According to r²SCAN, Cd₃MgS₄ (P4̄3m, no. 215) (temperature: 300) has a lattice thermal conductivity along c at 300 K by the Boltzmann equation in r2SCAN of 8.94 W/(m K).

According to r²SCAN+rVV10, InGe₂SbTe₆ (R3, no. 146) (temperature: 300) has a lattice thermal conductivity along c at 300 K by the Boltzmann equation in r2SCAN of 0.74 W/(m K).

According to r²SCAN, Be₂GeO₄ (Pc, no. 7) (temperature: 300) has a lattice thermal conductivity along c at 300 K by the Boltzmann equation in r2SCAN of 58.87 W/(m K) and a rise in the lattice thermal conductivity in r2SCAN at 300 K with one isotope of each element of 7.2 %.

According to r²SCAN, AlSiCN (P3m1) (temperature: 300) has a lattice thermal conductivity along c at 300 K by the Boltzmann equation in r2SCAN of 233.57 W/(m K).